{"compound": "Cs2BiH", "space_group": "Pnma", "method": "DFT (r2SCAN)", "energy of formation [eV/atom]": -0.39}
{"compound": "PZT 50/50", "space_group": "P4mm, No. 99", "method": "hybrid DFT (HSE06)", "energy of formation [eV/atom]": -2.45}
{"compound": "thallium tungstate", "space_group": "P-3m1, No. 164", "method": "DFT (r2SCAN)", "energy of formation [eV/atom]": -1.75, "experimental value": "Tl2WO4 (phase not stated): formation enthalpy -1.716 eV/atom (298 K)"}
{"compound": "Au1 Cs2 K1 Se2", "space_group": "Ibam, No. 72", "method": "DFT-PBEsol", "energy of formation [eV/atom]": -0.89}
{"compound": "Tb3Mg5Ni4H16", "space_group": "R3", "method": "DFT (r2SCAN)", "energy of formation [eV/atom]": -0.37}
{"compound": "As3 Cs2", "space_group": "Fmmm, No. 69", "method": "r2SCAN+rVV10", "energy of formation [eV/atom]": -0.59}
{"compound": "F5 Hf1 K1", "space_group": "Pnma, No. 62", "method": "DFT (r2SCAN)", "energy of formation [eV/atom]": -3.85}
{"compound": "Al1 Ru1 Ti2", "space_group": "Fm-3m, No. 225", "method": "PET-OMat-S (machine-learned potential)", "energy of formation [eV/atom]": -0.44}
{"compound": "CuCoMnF6", "space_group": "P42nm", "method": "r2SCAN+U", "energy of formation [eV/atom]": -2.37}
{"compound": "sodium tetrafluoroferrate", "space_group": "P-3, No. 147", "method": "DFT-PBE", "energy of formation [eV/atom]": -2.38}
{"compound": "Cl6 Lu1 Y1", "space_group": "P-6, No. 174", "method": "r2SCAN+rVV10", "energy of formation [eV/atom]": -2.63}
{"compound": "In1 N2 Sc1", "space_group": "P3m1, No. 156", "method": "DFT-PBE", "energy of formation [eV/atom]": -0.76}
{"compound": "LaThAs2S2", "space_group": "P4mm", "method": "DFT-PBE", "energy of formation [eV/atom]": -1.64}
{"compound": "Ni3 Si2 Th2", "space_group": "Cmcm, No. 63", "method": "DFT (r2SCAN)", "energy of formation [eV/atom]": -0.75}
{"compound": "Lu1 O4 U1", "space_group": "R-3m, No. 166", "method": "r2SCAN+rVV10", "energy of formation [eV/atom]": -3.79}
{"compound": "In1 Pd2 Th1", "space_group": "P63/mmc, No. 194", "method": "DFT (r2SCAN)", "energy of formation [eV/atom]": -0.82}